DFT results

Electrons in Sr3Al2P4 (space group C2/c) was studied in r2SCAN+SOC, where its thermoelectric power (TEP) at 600 K with doping of 1e+18 per cubic centimetre equals -590 μV K⁻¹, its thermoelectric power (TEP) at 600 K with doping of 1e+19 per cubic centimetre equals -394 μV K⁻¹, its thermoelectric power (TEP) at 600 K with doping of 1e+20 per cubic centimetre equals -218 μV K⁻¹ and its thermoelectric power (TEP) at 600 K with doping of 1e+21 per cubic centimetre equals -102 μV K⁻¹.